First-principles data

AlLa4LiO8 (Cmmm, No. 65) by DFT-r2SCAN -> hole self-trapping energy 0.48 eV, depth of the self-trapped hole's level 1.66 eV